DFT results

L12 TiCo3 (space group Pm-3m) | PBEsol | conventional cell volume (Z = 1) 44.61 Å³
ZnGe2I6 (space group Fdd2) | r2SCAN+rVV10 | cell volume V 2614 Å³ | number of formula units Z 8 | volume per atom 36.30 Å³
Sr2Co3Ge (space group R-3m) | PBEsol | conventional cell volume (hexagonal axes, 18 atoms) 303.4 Å³ | volume per atom 16.86 Å³
IrSb3 (space group Im-3) | OFR2 | unit cell volume (32 atoms) 797.8 Å³
EuGa2B2O7 (space group Cmcm) | PBE+U | cell volume V (48 atoms) 583.7 Å³ | volume per atom 12.16 Å³
CaZnO2 (space group Pmmn) | WC | unit-cell volume (8 atoms) 92.38 Å³
BaIr2In9 (space group P6/mmm) | PBEsol | cell volume V 291.1 Å³ | number of atoms in the cell 12
CrCuSe4 (space group P2/m) | GAM | unit-cell volume 141.6 Å³ | number of atoms in the cell 6 | volume per atom 23.60 Å³
Ta2RhTe6 (space group C2/m) | r2SCAN+rVV10 | conventional cell volume 476.3 Å³ | number of atoms in the cell 18
Tl2PdAs2Se5 (space group C2/c) | r2SCAN+rVV10 | volume of the unit cell (Z = 4) 1107 Å³
GeC (space group P-6m2) | MACE-MPA-0 (machine-learned potential) | unit cell volume 23.41 Å³ | number of formula units Z 1
LaHBr2 (space group R3m) | rVV10 | cell volume V (hexagonal axes, Z = 3) 308.3 Å³
TiSiO4 (space group P2) | MACE-MPA-0 (machine-learned potential) | unit cell volume (Z = 3) 290.4 Å³ | volume per atom 16.13 Å³
1T-TaSe2 | LDA | unit cell volume (Z = 1) 61.01 Å³ | volume per atom 20.34 Å³
HfCoSi (space group F-43m) | r2SCAN | volume of the unit cell 189.7 Å³ | number of atoms in the cell 12
Pb2TeO5 (space group C2/c) | PBEsol | unit cell volume (Z = 4) 470.4 Å³